DFT results

Calculations on C₁₁H₁₃ClN₂O₂ (P2₁) with r2SCAN+rVV10 shifted to the HSE06 gap yield a zero-frequency electronic refractive index of 1.75, a clamped-ion dielectric permittivity ε(∞) of 3.07, a real refractive index (589 nm) of 1.80, a long-wavelength birefringence of 0.224, a birefringence value (Δn) at λ = 589 nm of 0.262 and a νd of 22.
Calculations on F₉Ni₂Ra₂Rb (R3m) with r2SCAN+U shifted to the HSE06 gap yield a zero-frequency electronic refractive index of 1.58, a clamped-ion dielectric permittivity ε(∞) of 2.50, a real refractive index (589 nm) of 1.59, a long-wavelength birefringence of 0.005, a birefringence value (Δn) at λ = 589 nm of 0.005 and a νd of 82.
With r2SCAN shifted to the HSE06 gap, we obtain for Pm2NpN4 (Pbam) a zero-frequency electronic refractive index of 2.75, a clamped-ion dielectric permittivity ε(∞) of 7.56, a real refractive index (589 nm) of 2.94, a long-wavelength birefringence of 0.048, a birefringence value (Δn) at λ = 589 nm of 0.036 and a lowest photon energy with direct absorption coefficient α_dir ≥ 1 μm⁻¹ of 2.79 eV.
Calculations on BiPu₂S₆Tl₃ (C2/m) with r2SCAN+rVV10 shifted to the HSE06 gap yield a zero-frequency electronic refractive index of 2.80, a clamped-ion dielectric permittivity ε(∞) of 7.83, a real refractive index (589 nm) of 3.04, a long-wavelength birefringence of 0.057, a birefringence value (Δn) at λ = 589 nm of 0.142 and a lowest photon energy with direct absorption coefficient α_dir ≥ 1 μm⁻¹ of 1.91 eV.
With r2SCAN+rVV10 shifted to the HSE06 gap, we obtain for C10H20O4 (P-1) a zero-frequency electronic refractive index of 1.57, a clamped-ion dielectric permittivity ε(∞) of 2.45, a real refractive index (589 nm) of 1.58, a long-wavelength birefringence of 0.020, a birefringence value (Δn) at λ = 589 nm of 0.020 and a νd of 75.
Calculations on Cl₂OU (Pbam) with r2SCAN+U shifted to the HSE06 gap yield a zero-frequency electronic refractive index of 1.96, a clamped-ion dielectric permittivity ε(∞) of 3.83, a real refractive index (589 nm) of 2.02, a long-wavelength birefringence of 0.051, a birefringence value (Δn) at λ = 589 nm of 0.061 and a lowest photon energy with direct absorption coefficient α_dir ≥ 1 μm⁻¹ of 2.79 eV.
Calculations on Cl₉In₂Ta₃ (C2/m) with r2SCAN+rVV10 shifted to the HSE06 gap yield a zero-frequency electronic refractive index of 2.50, a clamped-ion dielectric permittivity ε(∞) of 6.25, a real refractive index (589 nm) of 2.87, a long-wavelength birefringence of 0.016, a birefringence value (Δn) at λ = 589 nm of 0.653 and a lowest photon energy with direct absorption coefficient α_dir ≥ 1 μm⁻¹ of 1.82 eV.
Calculations on K6FeCl8 (Immm) with r2SCAN+U+rVV10 shifted to the HSE06 gap yield a zero-frequency electronic refractive index of 1.56, a clamped-ion dielectric permittivity ε(∞) of 2.44, a real refractive index (589 nm) of 1.58, a νd of 45, a lowest photon energy with direct absorption coefficient α_dir ≥ 1 μm⁻¹ of 5.48 eV and a calculated absorption onset relative to the band gap of 1.56 eV.